{"formula": "kotulskite (palladium monotelluride)", "case": "at a pressure of 3 GPa", "xc": "GGA-PBEsol", "remark": "without LO-TO splitting", "highest Γ-point phonon frequency [cm-1]": 197}